{"compound": "Heusler Ni2MnSb", "space_group": "Fm-3m, no. 225", "method": "DFT (PBE)", "unit cell volume [Å³]": 222.9, "number of formula units Z": 4}
{"compound": "KCe2Cl4F3", "space_group": "Cmmm, no. 65", "method": "r2SCAN+U", "unit cell volume (20 atoms) [Å³]": 526.4}
{"compound": "La3Al2", "space_group": "P4/mbm, no. 127", "method": "DFT (r2SCAN)", "unit cell volume [Å³]": 315.6, "number of formula units Z": 2, "volume per atom [Å³]": 31.56}
{"compound": "TaRhPt", "space_group": "P63/mmc", "method": "hybrid DFT (HSE06)", "unit cell volume [Å³]": 93.67, "number of formula units Z": 2}
{"compound": "rhombohedral barium bismuthate", "space_group": "R-3, no. 148", "method": "DFT (r2SCAN)", "unit cell volume (hexagonal axes) [Å³]": 497.3, "number of atoms in the cell": 30, "volume per atom [Å³]": 16.58}
{"compound": "Mn9Pt2B8", "space_group": "Immm, no. 71", "method": "DFT (r2SCAN)", "unit cell volume (38 atoms) [Å³]": 365.9}
{"compound": "ScZrPtZn", "space_group": "Pmmm, no. 47", "method": "DFT (r2SCAN)", "unit cell volume (Z = 1) [Å³]": 73.00}
{"compound": "hexagonal barium chloride", "method": "DFT (PBEsol)", "unit cell volume [Å³]": 256.3, "number of atoms in the cell": 9}
{"compound": "ZrMoN2", "space_group": "P-3m1, no. 164", "method": "DFT (PBE)", "unit cell volume [Å³]": 44.67, "number of atoms in the cell": 4, "volume per atom [Å³]": 11.17}
{"compound": "BaSrCdAs2", "space_group": "Cmc21", "method": "hybrid DFT (HSE06)", "unit cell volume (Z = 4) [Å³]": 613.1}
{"compound": "CsKSnF6", "space_group": "P312, no. 149", "method": "DFT (PBEsol)", "unit cell volume (9 atoms) [Å³]": 202.5}
{"compound": "ordered In0.625Ga0.375Te", "space_group": "C2, no. 5", "method": "DFT (PBEsol)", "unit cell volume (32 atoms) [Å³]": 943.9, "volume per atom [Å³]": 29.50}